Simulation summary

With HSE06, we obtain for HfMnAu4 [P4/mmm, #123] (under an applied pressure of 4 GPa) a min. optical phonon freq. at Γ (imag. as negative) of 65.18 cm⁻¹. With r2SCAN, we obtain for Ba3IrAu [P21/m, #11] a formation energy relative to the convex hull of 47 meV per atom, a cohesive energy (E_coh) of 3.76 eV per atom, a crystallographic density Dx of 7.21 g/cm³ and a formation energy with SOC of -0.427 eV per atom. With r2SCAN, we obtain for LaYRh4Ge4 [P4/mmm, #123] a CIE L* of 74, a CIELAB a* (+ red, − green) of 4, a color parameter b* of 2 and a CIELAB chroma C* of 4. Calculations on RaN [C2/m, #12] with r2SCAN+rVV10 yield a cell volume per atom of 26.3 Å³/atom. Calculations on the (100) surface of ScNiSi [Pnma] (ending in Sc over Ni) with r2SCAN yield a surface energy γ of 1.95 J/m^2. With r2SCAN, we obtain for Lu2O2S [P-3m1] a cell volume per atom of 15.4 Å³/atom. With HSE06, we obtain for a missing arsenic atom in CdAsP [I212121, #24] a donor level (+1/0) above Ev of 1.13 eV and a donor level (+1/0) below Ec of 0.01 eV. With r2SCAN+rVV10, we obtain for the (0001) facet of Ta2O3(SeO4)2 [R-3m, #166] (terminated by O over Se) a cleavage energy of 34.2 meV/Å² and an average surface stress (fxx + fyy)/2 (positive in tension) of 0.0 N/m. With MVS, we obtain for an ultrathin sheet of GaSe (bilayer, one layer rotated by 180°, Se directly above Se) a conduction band minimum below the vacuum level of 3.36 eV. Calculations on Ba2Mn2FeCoP4 [C222, #21] with PBEsol yield a cell volume per atom of 17.4 Å³/atom. With r2SCAN+rVV10, we obtain for Fe(110) on Mo2C(101) (ζ-Fe2N structure) a work of separation W_sep of 4.36 J/m^2, an effective work of adhesion min(W_sep, 2γ_metal) of 4.36 J/m^2, a contact angle θ of 57.7 ° and an equilibrium interface separation deq of 1.52 Å. Calculations on Ag(AsF6)F [Imma, #74] with r2SCAN yield an electron DOS mass mde of 7.4 m₀, a 300 K effective density of conduction-band states NC of 5.1e+20 per cm³, an E(next same-spin CB) − E(lowest CB) of 4.08 eV, an effective mass of holes of 13 m₀, a mh* (DOS) of 21 m₀ and a Nv at 300 K of 2.5e+21 per cm³.